Computed values

Within r2SCAN with independent particles and HSE06's gap, at 589 nm, TaO(PO4) in #62 is found to have an optical birefringence at λ = 589 nm (provided ħω is below the direct bandgap) of 0.059 and a refractive index at 589 nm (for photon energies below the direct gap) of 1.83.